Ga2Se5 (C2/m), Se vacancy, site 4i at 0.41 0 0.12, in the growth that favours it most; r2SCAN+rVV10 with HSE06 band edges (remark: By its imaginary polar vibration the perfect crystal would distort at 0 K, and these numbers are for the undistorted form); formation energy with Fermi level in mid gap: 0.94 eV